DFT results

| crystal | space group | method | remark | result |
|---|---|---|---|---|
| La3SnN2 | I4/mmm | DFT-r2SCAN | - | unit-cell volume (Z = 2) 295.5 Å³; volume per atom 24.62 Å³ |
| Al2InLi3Se6 | #82 | PET-MAD-S 1.6 (machine-learned potential) | - | unit-cell volume 1164 Å³; number of atoms in the cell 48 |
| BaSr2O3 | P-3m1 | DFT-PBEsol | - | unit-cell volume (6 atoms) 108.7 Å³ |
| AlPt6Sc | #123 | DFT-r2SCAN | - | unit-cell volume 121.9 Å³; number of atoms in the cell 8 |
| GaAlNSb | P3m1 | r2SCAN+rVV10 | - | unit-cell volume 75.28 Å³; number of atoms in the cell 4; volume per atom 18.82 Å³ |
| RuO3 | Imma | r2SCAN+rVV10 | - | unit-cell volume 209.6 Å³; number of formula units Z 4 |
| hexagonal TiZnO3 | - | rigid-ion Morse (force field) | - | unit-cell volume (hexagonal axes) 310.7 Å³; number of formula units Z 6 |
| InBPSb | #156 | PET-MAD-S 1.6 (machine-learned potential) | - | unit-cell volume (Z = 1) 86.82 Å³ |
| Ca5Se4I2 | #164 | r2SCAN+rVV10 | - | unit-cell volume (11 atoms) 323.5 Å³ |
| GaMgLiH6 | #5 | DFT-r2SCAN | - | unit-cell volume (Z = 4) 376.9 Å³; volume per atom 10.47 Å³ |
| NiPd3Ge2Si2 | #6 | MACE-MPA-0 (machine-learned potential) | - | unit-cell volume 119.1 Å³; number of formula units Z 1 |
| Na2K2OI2 | #139 | PET-OMAD-S+D3(BJ) (machine-learned potential) | - | unit-cell volume (Z = 2) 393.7 Å³ |
| MoSe2 | #205 | DFT-HSE06 | - | unit-cell volume 246.7 Å³; number of formula units Z 4; volume per atom 20.56 Å³ |
| VHfN2 | #187 | DFT-PBEsol | - | unit-cell volume 47.14 Å³; number of atoms in the cell 4 |
| In2Au4SbBi | #69 | DFT-r2SCAN | doubtful: it relaxed to a cell whose proportions differ from the given one's by over 8% | unit-cell volume 760.2 Å³; number of formula units Z 4; volume per atom 23.75 Å³ |
| monoclinic NbFeO4 | #13 | CHGNet 0.3.0 (machine-learned potential) | not the ground state | unit-cell volume (12 atoms) 136.1 Å³ |